First-principles data

| Crystal | Symmetry | Case | Functional | Remark | Result |
|---|---|---|---|---|---|
| BaRh2SnP | I4mm, tetragonal | Mössbauer signal from 119Sn nuclei | r2SCAN | - | tin isomer shift referenced to SnO2 or CaSnO3 2.00 mm/s; quadrupole splitting (QS) at the Sn site 0.80 mm/s; principal EFG component V_zz at the Sn site -9.59 ×10²¹ V/m²; asymmetry parameter of the electric field gradient at Sn 0.00 |
| Cr23C6-type Ni23B6 | - | - | PBEsol | - | computed bandgap 0.0 eV |
| BaCaLaNbO6 | I-4, tetragonal | - | WC | doubtful | hole effective mass (harmonic mean over directions) 2.474 m0 |
| Zr2Pt9Cu | P4/mmm, tetragonal | - | r2SCAN | - | mean Bader effective charge Q_B of Zr 1.95 e; mean Bader effective charge Q_B of Pt -0.48 e; mean Bader effective charge Q_B of Cu 0.45 e |